- Nb₃W₃Mo₂ (#35): HSEsol cell volume (Z = 2) 256.6 Å³, volume per atom 16.04 Å³
- LiCuAlGaSe₄ (#82): GGA-PBEsol volume of the conventional unit cell (Z = 2) 349.8 Å³, volume per atom 21.86 Å³
- Ag₆PNbS₈ (#115): r2SCAN meta-GGA cell volume 478.9 Å³, number of atoms in the cell 16
- MnCoAl2 (P4/mmm): GGA-PBE unit cell volume (4 atoms) 48.86 Å³
- CeCo2Ni3 (Cmmm): r2SCAN meta-GGA cell volume V (Z = 2) 162.4 Å³
- Cu₂Au₂Si (#42): r2SCAN meta-GGA cell volume 308.0 Å³, number of atoms in the cell 20
- CsKS (#166): r2SCAN meta-GGA unit cell volume (hexagonal axes, Z = 6) 715.2 Å³
- In₆AlP₇ (#160): revPBE+D3(BJ) cell volume (hexagonal axes) 1028 Å³, number of atoms in the cell 42
- InSi₃N₅ (#4): r2SCAN meta-GGA conventional cell volume 208.4 Å³, number of atoms in the cell 18, volume per atom 11.58 Å³
- Ge₂Se₅ (#12): HSE06 hybrid DFT unit cell volume 379.7 Å³, number of atoms in the cell 14
- SrPtSn2Ge (I4mm): PET-OMAD-S (machine-learned potential) unit cell volume 236.9 Å³, number of formula units Z 2
- PdInCl₆ (#2): r2SCAN meta-GGA unit cell volume (8 atoms) 185.6 Å³
- MgIn2S4 (Fd-3m): GGA-PBEsol unit cell volume (56 atoms) 1245 Å³
- Ca3Ag2Au9 (Immm): r2SCAN meta-GGA cell volume V (28 atoms) 592.2 Å³
- Cu₃SeS₂ (#63): r2SCAN meta-GGA cell volume V 431.0 Å³, number of formula units Z 4
- PbCd₃SnTe₅ (#8): r2SCAN meta-GGA unit cell volume (20 atoms) 604.2 Å³, volume per atom 30.21 Å³
- HfTiRh (#129): r2SCAN meta-GGA unit cell volume 101.4 Å³, number of formula units Z 2
- Li₂PdI₆ (#162): r2SCAN+rVV10 volume of the unit cell (Z = 1) 290.9 Å³
- FeO (#15): r2SCAN+U unit cell volume 84.24 Å³, number of formula units Z 4
- SrIrIn3 (Pnma): r2SCAN meta-GGA unit cell volume (20 atoms) 494.0 Å³
- Zr₂Pt₂AlSb (#122): GGA-PBEsol volume of the unit cell (24 atoms) 490.6 Å³
- ZrHfO₄ (#119): MACE-MPA-0 (machine-learned potential) conventional cell volume 175.6 Å³, number of formula units Z 2
- As₂O₃ (#34): GGA-PBE cell volume V (Z = 2) 147.9 Å³, volume per atom 14.79 Å³
- ThRh₂B₂C (#139): GGA-PBEsol unit cell volume (Z = 2) 149.7 Å³, volume per atom 12.48 Å³
- PtCu₄ (#71): MEAM (force field) cell volume 125.4 Å³, number of atoms in the cell 10
- FeCo₄Pt (#191): r2SCAN meta-GGA unit-cell volume 71.65 Å³, number of atoms in the cell 6
- Fe₂CoRh (#225): PET-OMat-S (machine-learned potential) unit cell volume (Z = 4) 202.3 Å³
- AlB2-type NbB₂: GGA-PBEsol unit-cell volume (3 atoms) 27.29 Å³, volume per atom 9.098 Å³
- CsLiSnBr₅Cl (#1): MACE-MPA-0+D3(BJ) (machine-learned potential) conventional cell volume (9 atoms) 326.5 Å³
- Y11CrF36 (P1): r2SCAN meta-GGA volume of the unit cell (48 atoms) 550.1 Å³
- AgCu3Ni2Sn2 (C2/m): PET-OMat-S (machine-learned potential) (remark: doubtful) unit cell volume (16 atoms) 233.9 Å³
- monazite-type SrCrO₄: r2SCAN+rVV10 cell volume V (Z = 4) 337.0 Å³